Simulation summary

orthorhombic Al$_4$GeHfO$_{10}$ in Amm2 | r²SCAN | cell volume (32 atoms) 334.2 Å³